crystal	symmetry	method	nickel 3d occupation number per atom	centroid of the occupied Ni 3d PDOS (E_F = 0) [eV]	platinum 5d occupation number per atom	centroid of the occupied Pt 5d PDOS (E_F = 0) [eV]	germanium 4s occupation number per atom	centroid of the occupied Ge 4s PDOS (E_F = 0) [eV]
trigonal NiPtGeO6	P-31c	r2SCAN+U	8.1	-2.98	7.3	-4.56	0.6	-7.80